PrH<sub>2</sub>(111) [Fm-3m]/HfSiO<sub>4</sub>(100) [I4<sub>1</sub>/amd] was studied in r2SCAN+rVV10, where its shortest nearest-neighbor distance across the interface equals 1.93 angstrom and its interfacial dipole shift equals -0.15 eV.
Within r2SCAN+rVV10, NiSi(001) [Pnma]/Al<sub>2</sub>O<sub>3</sub>(01-12) [R-3c] is found to have a shortest nearest-neighbor distance across the interface of 1.71 angstrom and an interfacial dipole shift of 0.92 eV.
Within r2SCAN+rVV10, LaZn<sub>5</sub>(10-10) [P6/mmm]/MgO(100) [Fm-3m] is found to have a shortest nearest-neighbor distance across the interface of 2.11 angstrom and an interfacial dipole shift of 1.79 eV.
Ga(001) [Cmce]/GaSe(0001) [P-6m2] was studied in r2SCAN+rVV10, where its shortest nearest-neighbor distance across the interface equals 3.13 angstrom and its interfacial dipole shift equals 0.09 eV.
Within r2SCAN+rVV10, NiGe(001) [Pnma]/MoSe<sub>2</sub>(0001) [P6<sub>3</sub>/mmc] is found to have a shortest nearest-neighbor distance across the interface of 2.61 angstrom and an interfacial dipole shift of 0.12 eV.
Within r2SCAN+rVV10, P-31m Ta2N(11-2-1) on P42/mnm MnO2(100) is found to have a shortest nearest-neighbor distance across the interface of 2.01 angstrom and an interfacial dipole shift of -2.70 eV.
I-42d CuAlSe2(110) on R3c BiAlO3(11-20) was studied in r2SCAN+rVV10, where its shortest nearest-neighbor distance across the interface equals 1.80 angstrom.
Within r2SCAN+rVV10, Ti(0001) [P6<sub>3</sub>/mmc]/MgTi<sub>2</sub>O<sub>5</sub>(001) [Cmcm] is found to have a shortest nearest-neighbor distance across the interface of 2.03 angstrom and an interfacial dipole shift of 0.66 eV.
Within r2SCAN+rVV10, ThTe(110) [Pm-3m]/GaN(110) [F-43m] is found to have a shortest nearest-neighbor distance across the interface of 2.22 angstrom and an interfacial dipole shift of -1.45 eV.
AuSn(0001) [P6<sub>3</sub>/mmc]/KLaO<sub>2</sub>(0001) [R-3m] was studied in r2SCAN+rVV10, where its shortest nearest-neighbor distance across the interface equals 2.15 angstrom and its interfacial dipole shift equals 3.37 eV.
P63/mmc C(0001) on F-43m CuI(110) was studied in r2SCAN+rVV10, where its shortest nearest-neighbor distance across the interface equals 3.67 angstrom and its interfacial dipole shift equals -0.11 eV.
Within r2SCAN+rVV10, Pt<sub>2</sub>Ge(11-21) [P-62m]/CaPdF<sub>6</sub>(01-12) [R-3] is found to have a shortest nearest-neighbor distance across the interface of 1.79 angstrom and an interfacial dipole shift of -2.06 eV.
Within r2SCAN+rVV10, SrIn<sub>2</sub>P<sub>2</sub>(0001) [P6<sub>3</sub>/mmc]/SiO<sub>2</sub>(001) [P4<sub>1</sub>2<sub>1</sub>2] is found to have a shortest nearest-neighbor distance across the interface of 2.05 angstrom and an interfacial dipole shift of -2.86 eV.
Within r2SCAN+rVV10, CuAl(001) [C2/m]/K<sub>3</sub>P(10-10) [P6<sub>3</sub>/mmc] is found to have a shortest nearest-neighbor distance across the interface of 2.22 angstrom and an interfacial dipole shift of 2.64 eV.
Within r2SCAN+rVV10, Ru(10-11) [P6<sub>3</sub>/mmc]/Ca<sub>3</sub>BiN(110) [Pm-3m] is found to have a shortest nearest-neighbor distance across the interface of 2.68 angstrom.
Au(111) [Fm-3m]/Ga<sub>4</sub>GeO<sub>8</sub>(20-1) [C2/m] was studied in r2SCAN+rVV10, where its shortest nearest-neighbor distance across the interface equals 2.37 angstrom and its interfacial dipole shift equals -0.625 eV.
GeO<sub>2</sub>(10-10) [P3<sub>1</sub>21]/Li<sub>2</sub>O(111) [Fm-3m] was studied in r2SCAN+rVV10, where its shortest nearest-neighbor distance across the interface equals 1.71 angstrom.
Ba<sub>2</sub>ZrS<sub>4</sub>(001) [I4/mmm]/Cu<sub>3</sub>TaSe<sub>4</sub>(100) [P-43m] was studied in r2SCAN+rVV10, where its shortest nearest-neighbor distance across the interface equals 2.16 angstrom.
Within r2SCAN+rVV10, CuAl(001) [C2/m]/LaCuO<sub>2</sub>(01-12) [R-3m] is found to have a shortest nearest-neighbor distance across the interface of 1.78 angstrom and an interfacial dipole shift of 1.47 eV.
YPt<sub>3</sub>(100) [Pm-3m]/Te(10-10) [P3<sub>1</sub>21] was studied in r2SCAN+rVV10, where its shortest nearest-neighbor distance across the interface equals 2.55 angstrom and its interfacial dipole shift equals 0.47 eV.
Ni(111) [Fm-3m]/Pr<sub>2</sub>O<sub>3</sub>(0001) [P-3m1] was studied in r2SCAN+rVV10, where its shortest nearest-neighbor distance across the interface equals 2.11 angstrom and its interfacial dipole shift equals 1.49 eV.
ThGe(100) [Fm-3m]/TiO<sub>2</sub>(100) [P4<sub>2</sub>/mnm] was studied in r2SCAN+rVV10, where its shortest nearest-neighbor distance across the interface equals 2.29 angstrom and its interfacial dipole shift equals -1.62 eV.
Within r2SCAN+rVV10, InPO<sub>4</sub>(011) [Cmcm]/LaAlO<sub>3</sub>(01-12) [R-3c] is found to have a shortest nearest-neighbor distance across the interface of 2.03 angstrom.
Within r2SCAN+rVV10, NbSe<sub>2</sub>(0001) [P6<sub>3</sub>/mmc]/FeAs<sub>2</sub>(001) [Pnnm] is found to have a shortest nearest-neighbor distance across the interface of 2.32 angstrom and an interfacial dipole shift of 1.26 eV.
Au(111) [Fm-3m]/CaSe(100) [Fm-3m], lattice match 2 was studied in r2SCAN+rVV10, where its shortest nearest-neighbor distance across the interface equals 2.80 angstrom and its interfacial dipole shift equals 1.70 eV.
Within r2SCAN+rVV10, ErMg(110) [Pm-3m]/GeSb<sub>2</sub>Te<sub>4</sub>(0001) [R-3m] is found to have a shortest nearest-neighbor distance across the interface of 2.67 angstrom.
P213 PtAl(100) on P-4m2 Si3Ge(110) [diamond structure (100)] was studied in r2SCAN+rVV10, where its shortest nearest-neighbor distance across the interface equals 2.36 angstrom and its interfacial dipole shift equals -0.15 eV.
Within r2SCAN+rVV10, MoSi<sub>2</sub>(101) [I4/mmm]/CaMg<sub>2</sub>Bi<sub>2</sub>(0001) [P-3m1] is found to have a shortest nearest-neighbor distance across the interface of 2.78 angstrom.
Within r2SCAN+rVV10, ZnTe(100) [F-43m]/InAs(100) [F-43m], lattice match 3 is found to have a distance between the closest film and substrate atoms of 2.42 angstrom.
Within r2SCAN+rVV10, TaN(100) [Fm-3m]/Cu<sub>2</sub>HgSiS<sub>4</sub>(010) [Pmn2<sub>1</sub>] is found to have a shortest nearest-neighbor distance across the interface of 2.53 angstrom and an interfacial dipole shift of -2.02 eV.
AlSb(110) [F-43m]/Ca<sub>3</sub>BiN(110) [Pm-3m] was studied in r2SCAN+rVV10, where its shortest nearest-neighbor distance across the interface equals 3.00 angstrom.
IrO<sub>2</sub>(110) [P4<sub>2</sub>/mnm]/BaO(100) [Fm-3m] was studied in r2SCAN+rVV10, where its shortest nearest-neighbor distance across the interface equals 1.96 angstrom and its interfacial dipole shift equals 3.53 eV.